CaCl2-type platinum(IV) oxide by AM05 -> volume of the unit cell (Z = 2) 64.83 Å³
trigonal CdZnSe2 (P3m1) by GGA-PBE -> conventional cell volume 106.0 Å³, number of formula units Z 1
Mg2AgAu2 (P4/mbm) by r2SCAN meta-GGA -> unit-cell volume (10 atoms) 184.2 Å³
WMo9 (P4/mmm) by r2SCAN meta-GGA -> unit cell volume 156.6 Å³, number of formula units Z 1
MgMoN2 (P63/mmc) by vdW-DF-C09 -> unit cell volume (Z = 2) 77.73 Å³
tetragonal iron trigallide (P4_2/mnm) by GGA-PBE -> cell volume (Z = 4) 258.4 Å³
tetragonal WNi6Sn (P4/mmm) by HISS -> unit cell volume 95.13 Å³, number of atoms in the cell 8
Ge3AsP2 (C2/m) by MACE-MPA-0+D3(BJ) (machine-learned potential) -> conventional cell volume (Z = 4) 520.3 Å³
tetragonal Zn2SnGeAs4 (I-4) by DFT-LDA -> conventional cell volume 378.2 Å³, number of formula units Z 2, volume per atom 23.64 Å³
B-lanthanum(III) oxide by MACE-MPA-0 (machine-learned potential) -> unit cell volume (Z = 6) 503.4 Å³
cubic Zn3PdCu4 (Im-3m) by PET-OMat-S (machine-learned potential) -> cell volume V 210.8 Å³, number of atoms in the cell 16
monoclinic CuCd4O5 (C2/c) by r2SCAN+U -> unit cell volume (40 atoms) 499.6 Å³
rhombohedral Ca3MoO6 (R-3) by HSE06 hybrid DFT -> conventional cell volume (hexagonal axes) 826.2 Å³, number of atoms in the cell 60
hexagonal RbSr(CO3)F (P-6m2) by r2SCAN meta-GGA -> volume of the conventional unit cell (Z = 1) 116.2 Å³
monoclinic ZnBi2O6 (C2) by PET-MAD-S 1.6 (machine-learned potential) -> unit-cell volume (Z = 2) 230.2 Å³
monoclinic chromium monophosphide (C2/c) by r2SCAN meta-GGA -> unit cell volume 93.47 Å³, number of formula units Z 4
hexagonal AgAl (P-6m2) by GGA-PBE -> unit cell volume 33.82 Å³, number of formula units Z 1
trigonal La2Ag2SiZn (P3m1) by PET-OMat-S (machine-learned potential) -> unit cell volume (Z = 1) 145.1 Å³
LiBaInO3 (P21/m) by r2SCAN meta-GGA -> unit cell volume (Z = 2) 170.4 Å³, volume per atom 14.20 Å³
cubic RhTi7 (Fm-3m) by PET-OMAD-S (machine-learned potential) -> cell volume (Z = 4) 509.5 Å³, volume per atom 15.92 Å³
orthorhombic HfSnO4 (Cmmm) by PET-OMat-S (machine-learned potential) -> volume of the conventional unit cell 152.2 Å³, number of formula units Z 2
trigonal Al3NAs2 (P3m1) by MACE-MPA-0 (machine-learned potential) -> unit cell volume 111.2 Å³, number of atoms in the cell 6
trigonal MgPb3Sn2Se6 (P3m1) by DFT-LDA -> volume of the unit cell (Z = 1) 306.2 Å³, volume per atom 25.51 Å³
monoclinic Sc2TaNbO8 (Cm) by GGA-PBEsol -> unit cell volume 326.8 Å³, number of formula units Z 2